{"compound": "Rb2Zn3F8", "space_group": "C2/m", "method": "DFT-r2SCAN", "average Bader volume per Rb atom [Å³]": 26.3, "average Bader volume per Zn atom [Å³]": 9.0, "average Bader volume per F atom [Å³]": 15.4}